Computed values

Formula  Symmetry  Method  Result
famatinite Cu3SbS4  I-42m, tetragonal  r2SCAN+rVV10  unit cell volume (Z = 2) 305.8 Å³
Mg2ZnCdIn2  P-4m2, tetragonal  rMS-RPBEl  unit cell volume 142.7 Å³; number of atoms in the cell 6
LaCoGe3  I4mm  r2SCAN0  unit cell volume 184.0 Å³; number of formula units Z 2
HfZrTi2N4  Cmmm, orthorhombic  PW91  unit cell volume (16 atoms) 174.6 Å³
RaGe  Cmcm, orthorhombic  r²SCAN  unit cell volume (Z = 4) 286.9 Å³
NaBaTi2O6  P4/mmm, tetragonal  PBEsol  unit cell volume 120.3 Å³; number of atoms in the cell 10
CsTl2UBr6  P21/c, monoclinic  r2SCAN+U  unit cell volume (Z = 2) 823.8 Å³
Al2GeTe  I-42d, tetragonal  r²SCAN  unit cell volume 427.8 Å³; number of atoms in the cell 16